Computed values

Zn5Rh6Sb (Immm) by r2SCAN → average QTAIM charge of Rh -0.52 e, average QTAIM charge of Zn 0.49 e, average QTAIM charge of Sb 0.70 e
corundum-type gallium oxide by r2SCAN → vibrational free energy at 50 K 72 meV/atom, vibrational free energy at 100 K 71 meV/atom, vibrational free energy at 200 K 65 meV/atom, vibrational free energy at 298 K 51 meV/atom, vibrational free energy at 600 K -25 meV/atom, vibrational free energy at 1000 K -181 meV/atom
Cs2KCrBr6 (Fm-3m) by r2SCAN+U+rVV10 → mean Bader basin volume V_Bader of Cs 40.7 Å^3, mean Bader basin volume V_Bader of K 19.2 Å^3, mean Bader basin volume V_Bader of Cr 10.0 Å^3, mean Bader basin volume V_Bader of Br 39.0 Å^3
Hf2SeS3 (P-3m1) by r2SCAN+rVV10 → EFG Vzz (Se) 1.27 ×10²¹ V/m², Se-site field-gradient asymmetry parameter 0.00, EFG Vzz (S) -0.65 ×10²¹ V/m², S-site field-gradient asymmetry parameter 0.65, size of the S NMR quadrupolar coupling CQ 1.09 MHz, highest zero-field quadrupole resonance frequency of the S nuclei 0.580 MHz